Simulation summary

We ran r2SCAN+D4 on a (11-20)-oriented surface of InGa3PAs3 (space group No. 160) (10.1 Å thick) and found that its surface electron affinity is 4.10 eV.
When a (11-20)-oriented surface of K4ZnSb2 (space group No. 166) (5.9 Å thick) is calculated with DFT-r2SCAN, the surface electron affinity is 1.27 eV.